1. NdNi4Cu [Cmmm]: PBEsol (remark: doubtful: the run may have ended in a false, metastable or unconverged electronic or spin state) net magnetisation 2.44 μB per formula unit
2. Ca₂Ta₁₅O₃₂ [R3̄]: r2SCAN net magnetisation 0.00 μB per formula unit
3. Sc₃Te₂S₂ [C2/m]: r2SCAN+rVV10 M_tot per f.u. 0.00 Bohr magnetons
4. VMnFeGa [P4̄3m]: r2SCAN (remark: doubtful: the run may have ended in a false, metastable or unconverged electronic or spin state; another spin order may be lower) magnetic moment per formula unit 4.36 μB
5. Ag₂ZrF₇ [C2/c]: r2SCAN total spin moment per formula unit 1.0 μB
6. VMnIrAu [Pmmm]: N12 (remark: doubtful; another spin order may be lower) magnetic moment 1.68 μB/formula unit
7. BaRu5P3 [Cmcm]: PBE M_tot per f.u. 0.00 Bohr magnetons
8. Be₆Al₆C₃Se₅S₄ [P1]: r2SCAN total spin moment 0.00 μB/formula unit
9. BaCo3Pb2 [P6/mmm]: HSE06 (remark: doubtful: the cell isn't fully relaxed; another spin order may be lower) total spin moment 6.49 μB/formula unit
10. Fe₄Ni [I4/m]: r2SCAN magnetic moment 11.94 μB per formula unit
11. AgCuI₂ [I4̄2d]: r2SCAN+rVV10 magnetic moment 0.00 μB per formula unit
12. Zr2CrN [R-3m]: PBEsol (remark: another spin order may be lower) net moment 1.66 μB/formula unit
13. Li2La2Ge3 [Cmcm]: r2SCAN total magnetic moment 0.00 μB per formula unit
14. RbO₂ (rubidium superoxide) [Immm]: HSE06+D3 (remark: the magnetic order is undecided) total spin moment 0.00 μB per formula unit
15. Ni₂RuTaO₆ [R3]: HSE06 (remark: another spin order may be lower) total magnetic moment 1.0 μB/formula unit
16. Tb2Al [I4/mcm]: PBEsol (remark: 4f moments left out) total spin moment 0.00 μB per formula unit